First-principles data

We ran DFT-PBE on Zr5GaSb2 (I4/mcm, #140) and found that its unit cell volume is 687.0 Å³ and its number of atoms in the cell is 32.

When Ca2PdH4 (I4/mmm, #139) is calculated with DFT-HSE06, the unit cell volume is 176.0 Å³ and the number of atoms in the cell is 14.

When CuNiBi2In8 (I4/mmm, #139) is calculated with WC, the unit cell volume (24 atoms) is 613.1 Å³ and the volume per atom is 25.55 Å³.

When Mn2Ni4Au2N (I4/mmm, #139) is calculated with SevenNet-l3i5 (machine-learned potential) (remark: not the ground state), the unit cell volume is 226.6 Å³ and the number of atoms in the cell is 18.

We ran DFT-r2SCAN on aluminum orthovanadate (AlVO4) (I-4, #82) and found that its unit cell volume (12 atoms) is 245.0 Å³ and its volume per atom is 20.42 Å³.

We ran DFT-PBEsol on CsRbGeBr2Cl2 (I4mm, #107) and found that its unit cell volume (14 atoms) is 488.3 Å³.

When CaLaCrVO6 (Pc, #7) is calculated with DFT-r2SCAN, the unit cell volume (Z = 2) is 225.2 Å³ and the volume per atom is 11.26 Å³.

When ordered Hf0.5Zr0.5TaTe4 (P2/m, #10) is calculated with PBE+D3(BJ), the unit cell volume is 320.6 Å³ and the number of atoms in the cell is 12.

When AgAu3O6 (P1, #1) is calculated with SevenNet-l3i5 (machine-learned potential), the unit cell volume (10 atoms) is 139.6 Å³ and the volume per atom is 13.96 Å³.

We ran r2SCAN+rVV10 on bismuth chromite (BiCrO3) (R3c, #161) and found that its unit cell volume (hexagonal axes) is 352.5 Å³ and its number of formula units Z is 6.

We ran DFT-PBEsol on Mg2InSbO6 (R3, #146) and found that its unit cell volume (hexagonal axes, Z = 3) is 338.2 Å³.

We ran DFT-PBEsol on CoAgCu4 (Pm) and found that its unit cell volume (Z = 1) is 72.81 Å³.

When Ba2Rh2In (C2/c, #15) is calculated with DFT-r2SCAN, the unit cell volume is 538.6 Å³, the number of formula units Z is 4 and the volume per atom is 26.93 Å³.

We ran r2SCAN+rVV10 on Sr2AgS2I2 (I4/mmm) and found that its unit cell volume (14 atoms) is 409.2 Å³.

We ran BLYP on barium magnesium fluoride (BaMgF4) (Cmc21, #36) and found that its unit cell volume is 375.4 Å³ and its number of formula units Z is 4.

We ran DFT (LDA) on silver zinc tin sulfide (Ag2ZnSnS4) (Pmn21, #31) and found that its unit cell volume (Z = 2) is 345.7 Å³.

We ran HSE06+D3 on HfTiSSe3 (C2/m) and found that its unit cell volume is 555.8 Å³ and its number of formula units Z is 4.

We ran DFT-PBEsol on aluminium arsenate (AlAsO4) (I-4, #82) and found that its unit cell volume is 198.5 Å³ and its number of atoms in the cell is 12.

We ran DFT-r2SCAN on delta-Pd2Al3 (P-3m1) and found that its unit cell volume is 79.40 Å³ and its number of atoms in the cell is 5.

When FeGeF8 (C2/m) is calculated with r2SCAN+U, the unit cell volume (Z = 2) is 267.4 Å³ and the volume per atom is 13.37 Å³.

We ran LDA+SOC on Na2MgSiTe4 (I-42m) and found that its unit cell volume is 434.8 Å³ and its number of atoms in the cell is 16.

When Y3Au4Ga7 (Immm, #71) is calculated with DFT-r2SCAN, the unit cell volume is 529.8 Å³, the number of formula units Z is 2 and the volume per atom is 18.92 Å³.

We ran DFT-r2SCAN on Na2MgCuF6 (R3, #146) and found that its unit cell volume (hexagonal axes, 60 atoms) is 702.3 Å³.

When SnHfO4 (Cmmm, #65) is calculated with PET-OMat-S (machine-learned potential), the unit cell volume is 152.2 Å³, the number of formula units Z is 2 and the volume per atom is 12.69 Å³.

We ran DFT-r2SCAN on LaN (Pnma) and found that its unit cell volume is 149.5 Å³ and its number of formula units Z is 4.

We ran r2SCAN+rVV10 on TlAuPSe2S (C2/m, #12) and found that its unit cell volume (Z = 4) is 607.9 Å³.

When C28H40N2 (P-1) is calculated with r2SCAN+rVV10, the unit cell volume is 588.7 Å³ and the number of atoms in the cell is 70.

We ran BLYP on RbTbSe2 (R-3m) and found that its unit cell volume (hexagonal axes) is 396.8 Å³ and its number of atoms in the cell is 12.

When CePd2Ge2 (I4/mmm) is calculated with DFT-r2SCAN, the unit cell volume (Z = 2) is 190.5 Å³ and the volume per atom is 19.05 Å³.

When Zn2Sc6O (Fm-3m, #225) is calculated with DFT-HSE06, the unit cell volume (Z = 4) is 678.9 Å³ and the volume per atom is 18.86 Å³.

We ran MACE-MPA-0 (machine-learned potential) on AgCo4MnTe5Se3 (Cm, #8) and found that its unit cell volume (Z = 2) is 600.3 Å³.

When rhombohedral lanthanum chromium oxide is calculated with PET-OMat-S (machine-learned potential), the unit cell volume (hexagonal axes) is 366.7 Å³ and the number of atoms in the cell is 30.